- Ca₂Ti₂Ni₃Si₃ (Pm, No. 6): PBE computed band gap 0.00 eV
- alpha-AlF₃ (R-3c, No. 167): PBEsol computed band gap 7.69 eV [measured: band gap = 11.0 eV (approximate value)]